r2SCAN meta-GGA gives orthorhombic CoTaZr in Fddd an E_f of -0.13 eV per atom. r2SCAN+rVV10 gives orthorhombic Br3Cu2Tl in Cmcm an E_f of -0.53 eV per atom. PET-OMat-S (machine-learned potential) gives trigonal Bi3Ga5InP3 in P3m1 an E_f of -0.03 eV per atom. r2SCAN meta-GGA gives cubic AuHfZn2 in F-43m an E_f of -0.30 eV per atom.